According to HSE06 + spin-orbit coupling, holes in LiBa4CuO4(CO3)2 [I-42m] has a Seebeck coefficient at 900 K (doping 1e+18 per cm³) of 728 μV/K, a Seebeck coefficient at 900 K (doping 1e+19 per cm³) of 530 μV/K, a Seebeck coefficient at 900 K (doping 1e+20 per cm³) of 332 μV/K and a Seebeck coefficient at 900 K (doping 1e+21 per cm³) of 146 μV/K.

At the r²SCAN + spin-orbit coupling level, p-type carriers in kesterite Cu₂ZnGeSe₄ (remark: The undoped crystal's own electrons and holes change the coefficient by 10 μV/K or more up to 10¹⁹ per cm³ at 600 K and up to 10²⁰ at 900 K, and the second set's often at heavier doping and lower temperature too. Those values, of which some even have their sign reversed, hang on the gap, and on giving electrons and holes the same relaxation time. r2SCAN usually makes a gap too narrow. HSE06 gives these bands a gap of 0.99 eV) shows a Seebeck coefficient at 900 K (doping 1e+18 per cm³) of -110 μV/K, a Seebeck coefficient at 900 K (doping 1e+19 per cm³) of 79 μV/K, a Seebeck coefficient at 900 K (doping 1e+20 per cm³) of 309 μV/K and a Seebeck coefficient at 900 K (doping 1e+21 per cm³) of 155 μV/K.

According to HSE06 + spin-orbit coupling, CB electrons in monoclinic Mg₃HfTi₂N₆ [C2/m, no. 12] has a Seebeck coefficient at 900 K (doping 1e+18 per cm³) of -656 μV/K, a Seebeck coefficient at 900 K (doping 1e+19 per cm³) of -459 μV/K, a Seebeck coefficient at 900 K (doping 1e+20 per cm³) of -265 μV/K and a Seebeck coefficient at 900 K (doping 1e+21 per cm³) of -100 μV/K.

According to r²SCAN + spin-orbit coupling, p-type carriers in monoclinic Cu₂HgSnSe₂S₂ [C2, no. 5] (remark: The undoped crystal's own electrons and holes change the coefficient by 10 μV/K or more up to 10¹⁹ per cm³ at 300 K, up to 10²⁰ at 600 K and up to 10²⁰ at 900 K, and the second set's often at heavier doping and lower temperature too. Those values, of which some even have their sign reversed, hang on the gap, and on giving electrons and holes the same relaxation time. r2SCAN can close a real gap. HSE06 gives these bands a gap of 0.49 eV) has a Seebeck coefficient at 900 K (doping 1e+18 per cm³) of -45 μV/K, a Seebeck coefficient at 900 K (doping 1e+19 per cm³) of -24 μV/K, a Seebeck coefficient at 900 K (doping 1e+20 per cm³) of 154 μV/K and a Seebeck coefficient at 900 K (doping 1e+21 per cm³) of 155 μV/K.

According to HSE06 + spin-orbit coupling, p-type carriers in orthorhombic GeO [Pca2₁, no. 29] has a Seebeck coefficient at 900 K (doping 1e+18 per cm³) of 633 μV/K, a Seebeck coefficient at 900 K (doping 1e+19 per cm³) of 435 μV/K, a Seebeck coefficient at 900 K (doping 1e+20 per cm³) of 240 μV/K and a Seebeck coefficient at 900 K (doping 1e+21 per cm³) of 81 μV/K.

At the r²SCAN + spin-orbit coupling level, CB electrons in orthorhombic CuNbS₃ [Pnma, no. 62] (remark: The undoped crystal's own electrons and holes change the coefficient by 10 μV/K or more up to 10¹⁹ per cm³ at 600 K and up to 10²⁰ at 900 K, and the second set's often at heavier doping and lower temperature too. Those values, of which some even have their sign reversed, hang on the gap, and on giving electrons and holes the same relaxation time. r2SCAN usually makes a gap too narrow) shows a Seebeck coefficient at 900 K (doping 1e+18 per cm³) of 49 μV/K, a Seebeck coefficient at 900 K (doping 1e+19 per cm³) of -19 μV/K, a Seebeck coefficient at 900 K (doping 1e+20 per cm³) of -290 μV/K and a Seebeck coefficient at 900 K (doping 1e+21 per cm³) of -164 μV/K.

At the r²SCAN + spin-orbit coupling level, CB electrons in stibnite Sb₂S₃ shows a Seebeck coefficient at 900 K (doping 1e+18 per cm³) of -647 μV/K, a Seebeck coefficient at 900 K (doping 1e+19 per cm³) of -449 μV/K, a Seebeck coefficient at 900 K (doping 1e+20 per cm³) of -253 μV/K and a Seebeck coefficient at 900 K (doping 1e+21 per cm³) of -78 μV/K.

According to hybrid DFT (HSE06), CB electrons in monoclinic CaBi₂O₄ [C2/c, no. 15] has a Seebeck coefficient at 900 K (doping 1e+18 per cm³) of -684 μV/K, a Seebeck coefficient at 900 K (doping 1e+19 per cm³) of -486 μV/K, a Seebeck coefficient at 900 K (doping 1e+20 per cm³) of -291 μV/K and a Seebeck coefficient at 900 K (doping 1e+21 per cm³) of -106 μV/K.

According to HSE06 + spin-orbit coupling, CB electrons in monoclinic Rb₂KInF₆ has a Seebeck coefficient at 900 K (doping 1e+18 per cm³) of -562 μV/K, a Seebeck coefficient at 900 K (doping 1e+19 per cm³) of -365 μV/K and a Seebeck coefficient at 900 K (doping 1e+20 per cm³) of -179 μV/K.

According to HSE06 + spin-orbit coupling, p-type carriers in monoclinic Na₅NpO₆ [C2/m, no. 12] (remark: The holes are so heavy that they may hop rather than move in bands, which the calculation assumes) has a Seebeck coefficient at 900 K (doping 1e+18 per cm³) of 872 μV/K, a Seebeck coefficient at 900 K (doping 1e+19 per cm³) of 673 μV/K, a Seebeck coefficient at 900 K (doping 1e+20 per cm³) of 475 μV/K and a Seebeck coefficient at 900 K (doping 1e+21 per cm³) of 275 μV/K.

At the HSE06 + spin-orbit coupling level, p-type carriers in double perovskite Sr₂YTaO₆ (remark: The holes are so heavy that they may hop rather than move in bands, which the calculation assumes) shows a Seebeck coefficient at 900 K (doping 1e+18 per cm³) of 911 μV/K, a Seebeck coefficient at 900 K (doping 1e+19 per cm³) of 713 μV/K, a Seebeck coefficient at 900 K (doping 1e+20 per cm³) of 514 μV/K and a Seebeck coefficient at 900 K (doping 1e+21 per cm³) of 317 μV/K.

According to r²SCAN + spin-orbit coupling, CB electrons in half-Heusler TmNiSb (remark: The undoped crystal's own electrons and holes change the coefficient by 10 μV/K or more up to 10¹⁹ per cm³ at 600 K and up to 10²⁰ at 900 K, and the second set's often at heavier doping and lower temperature too. Those values, of which some even have their sign reversed, hang on the gap, and on giving electrons and holes the same relaxation time. In the DFT code and without spin-orbit coupling, HSE06 gives these bands a gap of 0.41 eV) has a Seebeck coefficient at 900 K (doping 1e+18 per cm³) of 24 μV/K, a Seebeck coefficient at 900 K (doping 1e+19 per cm³) of -40 μV/K, a Seebeck coefficient at 900 K (doping 1e+20 per cm³) of -279 μV/K and a Seebeck coefficient at 900 K (doping 1e+21 per cm³) of -146 μV/K.

According to r²SCAN + spin-orbit coupling, CB electrons in orthorhombic ZnTe [Cmcm, no. 63] (remark: The undoped crystal's own electrons and holes change the coefficient by 10 μV/K or more up to 10²¹ per cm³ at 300 K, up to 10²¹ at 600 K and up to 10²¹ at 900 K, and the second set's often at heavier doping and lower temperature too. Those values, of which some even have their sign reversed, hang on the overlap, and on giving electrons and holes the same relaxation time. r2SCAN can close a real gap) has a Seebeck coefficient at 900 K (doping 1e+18 per cm³) of 20 μV/K, a Seebeck coefficient at 900 K (doping 1e+19 per cm³) of 20 μV/K, a Seebeck coefficient at 900 K (doping 1e+20 per cm³) of 20 μV/K and a Seebeck coefficient at 900 K (doping 1e+21 per cm³) of 17 μV/K.

At the HSE06 + spin-orbit coupling level, p-type carriers in triclinic Bi₃InTa₄O₁₆ [P1, no. 1] shows a Seebeck coefficient at 900 K (doping 1e+18 per cm³) of 733 μV/K, a Seebeck coefficient at 900 K (doping 1e+19 per cm³) of 534 μV/K, a Seebeck coefficient at 900 K (doping 1e+20 per cm³) of 335 μV/K and a Seebeck coefficient at 900 K (doping 1e+21 per cm³) of 131 μV/K.

According to r²SCAN + spin-orbit coupling, CB electrons in monoclinic Ag₄P₂S₇ [C2/c, no. 15] has a Seebeck coefficient at 900 K (doping 1e+18 per cm³) of -665 μV/K, a Seebeck coefficient at 900 K (doping 1e+19 per cm³) of -467 μV/K and a Seebeck coefficient at 900 K (doping 1e+20 per cm³) of -271 μV/K.

At the HSE06 + spin-orbit coupling level, electrons in ZnAl2Se3S [P1] shows a Seebeck coefficient at 900 K (doping 1e+18 per cm³) of -495 μV/K, a Seebeck coefficient at 900 K (doping 1e+19 per cm³) of -304 μV/K and a Seebeck coefficient at 900 K (doping 1e+20 per cm³) of -167 μV/K.